DFT results

Compound	Space group	Functional	Average atomic basin volume of neodymium from Bader analysis [Å^3]	Average atomic basin volume of palladium from Bader analysis [Å^3]	Average atomic basin volume of germanium from Bader analysis [Å^3]
NdPdGe2	Cmcm	r²SCAN	20.6	20.1	20.5